Calculated properties

According to r2SCAN meta-GGA, rhombohedral BiO3Sr (R-3c) has a reflectivity at 450 nm of 17 %, a reflectivity at 550 nm of 10 %, a reflectivity at 633 nm of 4 % and a reflectivity at 650 nm of 3 %.
According to r2SCAN meta-GGA, orthorhombic Cu2IrS4 (Imma) has a reflectivity at 450 nm of 33 %, a reflectivity at 550 nm of 30 %, a reflectivity at 633 nm of 30 % and a reflectivity at 650 nm of 32 %.
According to r2SCAN meta-GGA, rhombohedral AgPt3Sc4 (R-3m) has a reflectivity at 450 nm of 21 %, a reflectivity at 550 nm of 42 %, a reflectivity at 633 nm of 58 % and a reflectivity at 650 nm of 60 %.
According to r2SCAN meta-GGA, tetragonal Au3GaGe4La2 (P-4m2) has a reflectivity at 450 nm of 57 %, a reflectivity at 550 nm of 57 %, a reflectivity at 633 nm of 58 % and a reflectivity at 650 nm of 58 %.